r2SCAN+rVV10 with HSE06 band edges run on orthorhombic Ba1 Pd1 S2 (Cmcm, no. 63), vacant palladium site (remark: further charges may be stable) finished: (2+/0) charge transition level above the VBM = 0.38 eV, (2+/0) charge transition level below the CBM = 0.81 eV, (0/2-) charge transition level above the VBM = 0.84 eV, (0/2-) charge transition level below the CBM = 0.35 eV
HSE06 run on hexagonal Ba1 C1 F2 O3 Zn1 (P6₃/m, no. 176), oxygen-site chlorine (remark: further charges may be stable) finished: (+/-) charge transition level above the VBM = 4.73 eV, (+/-) charge transition level below the CBM = 2.42 eV
DD-RSH-CAM run on orthorhombic Ag1 Na3 O2 (Ibam, no. 72), oxygen self-interstitial (remark: further charges may be stable) finished: (0/-) charge transition level above the VBM = 2.36 eV, (0/-) charge transition level below the CBM = 1.21 eV
HSE06 run on rhombohedral Mg3 O8 V2 (R3̄m, no. 166), oxygen-site nitrogen, 18h position, fractional coordinates 0.15, 0.85, 0.58 (remark: further charges may be stable) finished: (3+/2+) charge transition level above the VBM = 1.09 eV, (3+/2+) charge transition level below the CBM = 3.88 eV, (2+/+) charge transition level above the VBM = 1.12 eV, (2+/+) charge transition level below the CBM = 3.86 eV, (+/0) charge transition level above the VBM = 1.80 eV, (+/0) charge transition level below the CBM = 3.18 eV
r2SCAN with HSE06 band edges run on orthorhombic Bi1 Cu1 Pd1 Se3 (P2₁2₁2₁, no. 19), selenium self-interstitial finished: (+/0) charge transition level above the VBM = 0.44 eV, (+/0) charge transition level below the CBM = 0.56 eV
r2SCAN with HSE06 band edges run on monoclinic Ca2 I1 Na1 O6 (P2₁/c, no. 14), hydrogen interstitial (remark: further charges may be stable) finished: (+/-) charge transition level above the VBM = 3.42 eV, (+/-) charge transition level below the CBM = 1.47 eV
HSE06 run on tetragonal Ag1 Ga1 Se4 Zn2 (I4̄2m, no. 121), silver antisite on the zinc site finished: (0/-) charge transition level above the VBM = 0.44 eV, (0/-) charge transition level below the CBM = 1.40 eV
r2SCAN+rVV10 with HSE06 band edges run on monoclinic S3 Sb2 (C2/m, no. 12), sulfur-site fluorine, site multiplicity 4, Wyckoff letter i, coordinates 0.43, 0, 0.66 finished: (+/-) charge transition level above the VBM = 1.40 eV, (+/-) charge transition level below the CBM = 0.21 eV
r2SCAN+rVV10 with HSE06 band edges run on tetragonal Ba1 Se3 (P4̄2₁m, no. 113), selenium-site phosphorus, Wyck. 2c, x/a = 0, y/b = 0.5, z/c = 0.17 finished: (+/0) charge transition level above the VBM = 0.23 eV, (+/0) charge transition level below the CBM = 1.69 eV, (0/-) charge transition level above the VBM = 0.92 eV, (0/-) charge transition level below the CBM = 0.99 eV
r2SCAN run on 4H-SiC (P63mc), Be on Si's site next to Ge on Si's site (remark: Be_Si–Ge_Si(+1) may not be converged; at or just beyond a band edge in HSE06) finished: (+/0) charge transition level above the VBM = -0.14 eV
HSE06 run on monoclinic As1 Ca6 P1 Sb2 (P2₁/c, no. 14), hydrogen interstitial finished: (+/-) charge transition level above the VBM = 0.64 eV, (+/-) charge transition level below the CBM = 1.05 eV
HSE06 run on monoclinic La2 O6 S1 (C2/c, no. 15), lanthanum-site magnesium finished: (2+/+) charge transition level above the VBM = 1.01 eV, (2+/+) charge transition level below the CBM = 5.78 eV, (+/-) charge transition level above the VBM = 1.43 eV, (+/-) charge transition level below the CBM = 5.37 eV
HSE06 run on orthorhombic Au1 Cu1 In2 S4 (Fmm2, no. 42), copper-site magnesium finished: (+/0) charge transition level above the VBM = 1.73 eV, (+/0) charge transition level below the CBM = 0.02 eV
HSE06 run on rhombohedral As1 Ca8 I4 P3 (R3̄m, no. 166), calcium-site lithium, 18h position, fractional coordinates 0.16, 0.84, 0.6 (remark: further charges may be stable) finished: (0/-) charge transition level above the VBM = 0.36 eV, (0/-) charge transition level below the CBM = 1.91 eV
r2SCAN run on O-Al-Mg glass (28.6 at.% Al and 14.3 at.% Mg, balance O), fluorine interstitial, arithmetic mean over sites (remark: the same calculation in HSE06 failed its lab check; a learned potential made the glass) finished: (0/-) charge transition level above the VBM = 0.13 eV
r2SCAN run on In1 P1, cadmium–vacancy complex (Cd_In–Va_P) (remark: at or just beyond a band edge in HSE06) finished: (0/-) charge transition level above the VBM = 1.10 eV
r2SCAN+rVV10 with HSE06 band edges run on tetragonal Hg1 Te2 Zn1 (P4̄m2, no. 115), tellurium self-interstitial finished: (+/0) charge transition level above the VBM = 0.34 eV, (+/0) charge transition level below the CBM = 0.62 eV
HSE06 run on rhombohedral F1 N1 Th1 (R3̄m, no. 166), vacant fluorine site finished: (+/0) charge transition level above the VBM = 2.10 eV, (+/0) charge transition level below the CBM = 1.18 eV, (0/-) charge transition level above the VBM = 2.91 eV, (0/-) charge transition level below the CBM = 0.38 eV
r2SCAN with HSE06 band edges run on rhombohedral Ga3 O7 P1 (R3m, no. 160), oxygen-site nitrogen, 3a (0, 0, 0.82) finished: (+/0) charge transition level above the VBM = 1.25 eV, (+/0) charge transition level below the CBM = 4.18 eV, (0/-) charge transition level above the VBM = 1.96 eV, (0/-) charge transition level below the CBM = 3.47 eV
r2SCAN with HSE06 band edges run on YScO3 (P63cm), Mg on Y's site, site 4b at 1/3 2/3 0.04 (remark: further charges may be stable) finished: (0/-) charge transition level above the VBM = 1.02 eV, (0/-) charge transition level below the CBM = 3.85 eV
r2SCAN+rVV10 with HSE06 band edges run on orthorhombic Cd3 S2 Se1 (Fdd2, no. 43), cadmium-site dysprosium, Wyckoff 16b, (x, y, z) = (0.0, 0.25, 0) (remark: 4f levels left out) finished: (+/0) charge transition level above the VBM = 1.87 eV, (+/0) charge transition level below the CBM = 0.02 eV
DD-RSH-CAM run on triclinic Li4 O5 W1 (P1̄, no. 2), tungsten-site niobium finished: (0/-) charge transition level above the VBM = 2.36 eV, (0/-) charge transition level below the CBM = 4.28 eV
HSE06 run on Sr3B2S6 (C2/c), interstitial H finished: (+/-) charge transition level above the VBM = 1.45 eV, (+/-) charge transition level below the CBM = 1.85 eV
HSE06 run on orthorhombic Be1 O3 Zn2 (Imm2, no. 44), zinc-site terbium (remark: 4f levels left out) finished: (+/0) charge transition level above the VBM = 3.52 eV, (+/0) charge transition level below the CBM = 0.06 eV
r2SCAN run on monoclinic HfO₂ (P2₁/c, no. 14), strontium–titanium complex (Sr_Hf–Ti_Hf) finished: (2-/3-) charge transition level above the VBM = 3.95 eV
r2SCAN run on cuprite (Cu₂O), oxygen-site nitrogen finished: (0/-) charge transition level above the VBM = 0.25 eV
HSE06 run on LaGeBO5 (P31), Ge vacancy (remark: further charges may be stable) finished: (2+/+) charge transition level above the VBM = 1.74 eV, (2+/+) charge transition level below the CBM = 4.35 eV, (+/0) charge transition level above the VBM = 1.80 eV, (+/0) charge transition level below the CBM = 4.29 eV, (0/2-) charge transition level above the VBM = 2.41 eV, (0/2-) charge transition level below the CBM = 3.69 eV
r2SCAN with HSE06 band edges run on monoclinic Mg2 O8 Pt3 (C2/m, no. 12), oxygen self-interstitial (remark: further charges may be stable) finished: (0/-) charge transition level above the VBM = 2.96 eV, (0/-) charge transition level below the CBM = 0.08 eV
r2SCAN+rVV10 with HSE06 band edges run on tetragonal Ag2 Si1 Te4 Zn1 (I4̄, no. 82), silicon antisite on the zinc site (remark: further charges may be stable) finished: (2+/0) charge transition level above the VBM = 0.54 eV, (2+/0) charge transition level below the CBM = 1.02 eV, (0/2-) charge transition level above the VBM = 1.53 eV, (0/2-) charge transition level below the CBM = 0.03 eV
r2SCAN with HSE06 band edges run on orthorhombic Ba2 In2 O5 (Ima2, no. 46), indium self-interstitial (remark: further charges may be stable) finished: (3+/+) charge transition level above the VBM = 1.62 eV
r2SCAN with HSE06 band edges run on orthorhombic Hg1 S2 Zn1 (Pmn2₁, no. 31), vacant sulfur site, 2a (0, 0.11, 0.61) finished: (2+/0) charge transition level above the VBM = 0.48 eV, (2+/0) charge transition level below the CBM = 1.02 eV
r2SCAN with HSE06 band edges run on tetragonal Ac1 F1 S1 (P4/nmm, no. 129), fluorine antisite on the sulfur site finished: (+/0) charge transition level above the VBM = 2.89 eV, (+/0) charge transition level below the CBM = 0.02 eV